trigonal MnPbAgBr6 (P312) | r²SCAN+U+rVV10 | net magnetic moment per formula unit 4.08 μB
IrTeI (Pmmn) | r²SCAN+D4 | net moment 0.00 μB/formula unit